Calculated properties

formula; symmetry; case; functional; remark; result
Li3Hg; Fm-3m; -; r2SCAN; -; "interband contribution to ε_2 at 3 eV 2.1; interband contribution to ε_2 at 5 eV 1.4"
CuIn5Se4S4; P-42m; CB electrons; HSE06+SOC; -; "Seebeck coefficient (1e+18 cm⁻³ doping, 600 K) -358 μV/K; Seebeck coefficient (1e+19 cm⁻³ doping, 600 K) -175 μV/K; Seebeck coefficient (1e+20 cm⁻³ doping, 600 K) -56 μV/K"
MnCo3; R-3m; -; r2SCAN; -; enthalpy of formation 0.04 eV per atom
BaTi5Al3; P4/nmm; -; r2SCAN; -; "maximum atomic magnetic moment μ_max 0.78 Bohr magnetons; saturation magnetisation μ_0M_s 0.01 T; unsigned degree of spin polarisation at E_F 2 %"
RbTi2Br9; P2/c; Ba incorporated on the Rb sublattice (Ba_Rb); r2SCAN+rVV10 with HSE06 band edges; -; "zero-phonon line for hole capture in charge state 0 1.89 eV; Franck–Condon relaxation energy on hole trapping by the 0 charge state 0.31 eV; mean phonon energy E_ph for capture of a hole by the 0 charge state 30 meV; lower-bound Huang-Rhys factor for capture of a hole by the defect with charge 0 10.2; classical hole capture barrier from the configuration coordinate diagram (initial charge 0) 2.03 eV; PL band maximum ħω_max for radiative capture of a VBM hole in charge state 0 1.58 eV"
LaY2Pd; Pnma; -; r2SCAN; -; magnetization M 0.23 μ_B/atom
CaYCu2Ga4; Amm2; -; PET-OMat-S (machine-learned potential); -; wavenumber of the lowest-lying optical phonon at the Brillouin zone centre (negative if imaginary) 81.25 cm⁻¹
Rb3TeH; Pm-3m; on the lattice of K3TeH; RS-DDH; -; theoretical bandgap energy 4.34 eV
CrAsS; Pca21; -; r2SCAN; -; "C11 210 GPa; C12 42.8 GPa; C13 45.1 GPa; C22 214 GPa; C23 43.5 GPa; C33 209 GPa"
RbGdMnS3; Cmcm; -; r2SCAN+rVV10 shifted to the HSE06 gap; -; "direct optical absorption onset E_onset at 1 μm⁻¹ 3.31 eV; theoretical energy difference ΔE (absorption onset minus band gap) 0.25 eV; direct optical absorption onset E_onset at 10 μm⁻¹ 3.75 eV; absorption coefficient at 589 nm from direct transitions 0.00 per μm; ideal solar cell efficiency η (thickness L = 0.5 μm, direct absorption) 2.2 %"
Cs2TlCrF6; Fm-3m; -; r2SCAN+U; -; enthalpy of formation -2.90 eV per atom
melt-quenched amorphous Sr20Ti20O60 (at.%); -; Zr incorporated on the Ti site (Zr_Ti), mean of the sampled sites, ε_F = ε_VBM, elemental reference states ω-Zr and ω-Ti; r2SCAN; "the same calculation in HSE06 failed its lab check; a learned potential made the glass"; "formation energy in charge state +1 -0.50 eV; formation energy in charge state 0 -0.32 eV; formation energy in charge state -1 3.11 eV"